First-principles data

Task: estimate the r2SCAN result for CaZrFe4Si4 in #123.
Answer: asymptotic Curie temperature 1490 K